Simulation summary

hexagonal La2Au6Ge3 [P-62m]; r2SCAN meta-GGA; resistivity times mean free path along worst axis: 28.5 ×10⁻¹⁶ Ω m²